| compound | space group | functional | density of electronic states at ε_F [per eV per atom] |
|---|---|---|---|
| Sc10PdAg3 | P63/mmc | DFT-r2SCAN | 0.51 |
| La₂Ni₃AuSb₄ | P4̄m2 | DFT-r2SCAN | 0.35 |
| SrTiTaIr₂ | I4̄m2 | DFT-r2SCAN | 0.69 |
| gamma-TiH | P4₂/mmc | DFT-r2SCAN | 0.44 |
| V₂Pd₅Pt₅ | C2/m | DFT-r2SCAN | 1.00 |
| VZn | P2₁/m | DFT-r2SCAN | 0.54 |
| Pr₄Mn₂As₅ | P3̄m1 | DFT-r2SCAN | 0.27 |
| La₃Mg₂Ag₃ | P6₃/mcm | DFT-r2SCAN | 0.81 |
| TaAlGe | C2/c | DFT-r2SCAN | 0.30 |
| La₃Mg₃IrPt₂ | P6̄2m | DFT-r2SCAN | 0.65 |
| Zr₂Co₁₅Ni₂ | R3̄m | DFT-r2SCAN | 0.78 |
| MgPt₂Ag | P4/mmm | DFT-r2SCAN | 0.38 |
| PbMn₇O₁₂ | Im3̄ | r²SCAN+U | 0.13 |
| ZrTa2Nb6 | C2/m | DFT-r2SCAN | 1.36 |
| Ca₃Y₄S₈ | C2/m | DFT-r2SCAN | 0.23 |
| Sc₂ZrPdCu₂Al₃ | Amm2 | DFT-r2SCAN | 0.68 |
| Zr₂Rh₅ZnB₂ | P4/mbm | DFT-r2SCAN | 0.28 |
| Sm₄Pd₄Si₃ | C2/c | DFT-r2SCAN | 0.50 |
| TbRh₂B₂C | I4/mmm | DFT-r2SCAN | 0.33 |
| Ba₂Ag₂Au₃ | Cmcm | DFT-r2SCAN | 0.26 |
| Ca₂Pt₄SnSi₃ | P4̄m2 | DFT-r2SCAN | 0.37 |
| LaPt₃Al₅ | Pnma | DFT-r2SCAN | 0.36 |
| Nb₆RhZn | I4/mmm | DFT-r2SCAN | 0.72 |
| La₅Rh₂Bi | I4/mcm | DFT-r2SCAN | 0.74 |